Calculated properties

1. GeSi$_{7}$ (100) surface (#215), terminated by 2 Si, with 2 Si and 2 Si beneath, from the bulk band edges: DFT-HSE06 CBM depth below vacuum 4.14 eV
2. rutile NiF2 (P42/mnm), (110) surface, ending in F over Ni2F2, from the bulk band edges: r2SCAN+U CBM depth below vacuum 4.03 eV
3. Mg$_{2}$CdSe$_{3}$ (010) surface (#9), 6.3 Å thick film: DFT (LDA) CBM depth below vacuum 3.89 eV
4. BeO (P42/mnm), (110) surface, ending in half a plane of Be2O2 over Be, from the bulk band edges: DFT-r2SCAN CBM depth below vacuum -0.55 eV [experiment: BeO (P63mc): surface electron affinity = 1.5 eV]
5. IrSiSe (100) surface (#14), Se-terminated, with Ir beneath, from the bulk band edges: DFT-r2SCAN CBM depth below vacuum 4.39 eV
6. BaIn2O4 (P21/c), (100) surface, ending in O over BaIn, from the bulk band edges: DFT-r2SCAN CBM depth below vacuum 3.57 eV
7. RbNiBr$_{3}$ (21-30) surface (#194), terminated by a half layer of Ni, with 2 Br beneath, from the bulk band edges: r2SCAN+U+rVV10 CBM depth below vacuum 3.75 eV
8. rhombohedral Bi$_{2}$Te$_{3}$ (#166), freestanding sheet, layer count 2: r2SCAN+D3(BJ) CBM depth below vacuum 4.37 eV [experiment: Bi2Te3 (R-3m): surface electron affinity = 5.2 eV]